DFT results

Mg2CdS3 [No. 43] by r²SCAN → band gap's slope at 300 K (by thermal expansion) -0.06 meV/K, band gap's zero point shift (by thermal expansion) -23 meV, band gap's shift at 300 K (by thermal expansion) -29 meV
IrSiS [No. 14] by r²SCAN → band gap's slope at 300 K (by thermal expansion) 0.01 meV/K, band gap's zero point shift (by thermal expansion) 0.00 meV, band gap's shift at 300 K (by thermal expansion) 2 meV
MgSnSb2 [I-42d] by r²SCAN → band gap's slope at 300 K -0.41 meV/K, band gap's zero point shift -42 meV, band gap's shift at 300 K -138 meV, band gap's change from 0 to 300 K -96 meV, mean electronic permittivity 11.90